Computed values

Q: What does r²SCAN give for Tl$_2$PbO$_4$ (Fd$\bar{3}$m, #227)?
A: The depth of the self-trapped electron's level is 1.17 eV and the electron self-trapping energy is 0.28 eV.